Simulation summary

* Li2O (Pnma), +2.4% biaxial strain in the (001) plane: r2SCAN meta-GGA d_max from Li to its first coordination shell 2.139 Å, out-of-plane strain normal to (001) -1.235 %